Calculated properties

Q: What does Meep, on r2SCAN+rVV10 with the gap of HSE06 give for BeCd3S4 (I-42m, No. 121)?
A: The metalens zone efficiency at 633 nm is 51.3 %.